Calculations on the (102) surface of Ti3CO2 (Fddd) with r2SCAN yield a work function of 2.96 eV.
With HSE06 + spin-orbit coupling, we obtain for p-type conduction in TlSe-type thallium indium ditelluride a Seebeck coefficient at 900 K (doping 1e+18 per cm³) of 358 μV/K, a Seebeck coefficient at 900 K (doping 1e+19 per cm³) of 345 μV/K, a Seebeck coefficient at 900 K (doping 1e+20 per cm³) of 167 μV/K and a Seebeck coefficient at 900 K (doping 1e+21 per cm³) of 73 μV/K.
Calculations on La4N2Te3 (Pnma) with r2SCAN+rVV10 yield a calculated least direct gap with spin-orbit coupling of 1.27 eV.
Calculations on Ta6Cr5Mn (Immm) with r2SCAN yield a net moment of 0.33 μB per atom.